DyLaCdZn [F-43m]; DFT (LDA); volume of the unit cell (Z = 4): 395.4 Å³